Calculated properties

TPSS gives As₄HgMg₄Zn (P3m1, No. 156) a theoretical direct gap Eg,dir of 0.229 eV.
r2SCAN+rVV10 gives AuBaBiTe₃ (P2₁/m, No. 11) an elastic stiffness C44 of 16.7 GPa, an elastic stiffness C55 of 15.0 GPa, an elastic stiffness C66 of 33.6 GPa, an elastic stiffness C15 of -3.0 GPa, an elastic stiffness C25 of -0.8 GPa and an elastic stiffness C35 of 0.4 GPa.